SG4 run on CuPt4Y2Ge3 (space group P-4m2) finished: density of states within about 0.4 eV of the Fermi energy = 0.552 states/eV per atom
r2SCAN+D4 run on AlAg3 (space group C2/c), neutral missing Ag atom (next to 8 Ag and 4 Al), 32-atom host supercell finished: density of states within about 0.4 eV of the Fermi energy = 0.287 states/eV per atom
HSE06 hybrid DFT run on Zn4AgInLa6 (space group I4/mmm) finished: density of states within about 0.4 eV of the Fermi energy = 0.800 states/eV per atom
rev-vdW-DF2 run on Ga2In4N5As (space group P1), neutral missing N atom (site 4 of 5), 24-atom host supercell finished: density of states within about 0.4 eV of the Fermi energy = 0.173 states/eV per atom
DFT (PBEsol) run on Au4Pd4Ba3 (space group I-42m), neutral missing Au atom, 33-atom host supercell finished: density of states within about 0.4 eV of the Fermi energy = 0.270 states/eV per atom
MS-PBEl run on Ti2Hf5C7 (space group P-1), Hf-site Zr (site 3 of 3), sublattice concentration 1/10 finished: density of states within about 0.4 eV of the Fermi energy = 0.144 states/eV per atom
BEEF-vdW run on Cu4TeSe5 (space group Pmmn) finished: density of states within about 0.4 eV of the Fermi energy = 0.592 states/eV per atom
HSE06 hybrid DFT run on Cr2Mo3W3N8 (space group P3m1), Mo-site Sn (site 2 of 3), 11.1% Sn-doped (remark: doubtful: the cell isn't fully relaxed) finished: density of states within about 0.4 eV of the Fermi energy = 0.235 states/eV per atom, spin polarisation near the Fermi level = -17.73 %, net spin magnetic moment per cell = 12.72 μB, max. atomic spin moment ms = 2.624 μB